Calculated properties

r2SCAN+rVV10 with HSE06 band edges gives the rhombohedral RbLuO2 (10-14)/rhombohedral RbTbS2 (10-14) heterointerface (remark: 4f levels left out) a valence offset (film less substrate) of -0.485 eV and a conduction offset (film less substrate) of 1.56 eV.
r2SCAN+rVV10 with HSE06 band edges gives the t-ZrO2 (100)/cubic In2O3 (110) heterointerface a valence offset (film less substrate) of -0.0773 eV and a conduction offset (film less substrate) of 3.01 eV.
r2SCAN+rVV10 with HSE06 band edges gives Ia-3 Gd2O3(110) on F-43m AlP(110) (remark: 4f levels left out) a valence offset (film less substrate) of -2.59 eV and a conduction offset (film less substrate) of 0.53 eV.
Measurements on the interface of WSe2 with MoSe2 find a valence band offset of 0.3 eV (WSe2's edge is the higher, approximate value, stacked monolayer heterobilayer). r2SCAN+rVV10 with HSE06 band edges predicts that the hexagonal WSe2 (0001)/hexagonal MoSe2 (0001) heterointerface, coincidence cell 2 has a valence offset (film less substrate) of 0.235 eV and a conduction offset (film less substrate) of 0.249 eV.
r2SCAN+rVV10 with HSE06 band edges predicts that the orthorhombic SrV2O6 (101)/cubic LaAlO3 (110) heterointerface has a valence offset (film less substrate) of -0.58 eV and a conduction offset (film less substrate) of -1.24 eV.
r2SCAN+rVV10 with HSE06 band edges predicts that P2/c MgWO4(11-1) on P21/c HfO2(11-1) has a valence offset (film less substrate) of -1.03 eV and a conduction offset (film less substrate) of -1.88 eV.
r2SCAN+rVV10 with HSE06 band edges gives the cubic PbSe (110)/anosovite-type Ta3N5 (001) heterointerface a valence offset (film less substrate) of 0.846 eV.
r2SCAN+rVV10 with HSE06 band edges gives the orthorhombic AgCu2PS4 (010)/monoclinic HfO2 (111) heterointerface a valence offset (film less substrate) of 2.36 eV and a conduction offset (film less substrate) of -0.816 eV.